formula & symmetry & functional & cell volume V (Z = 2) [Å³] \\
\hline
MnS2 & P63mc & r²SCAN+rVV10 & 110.0 \\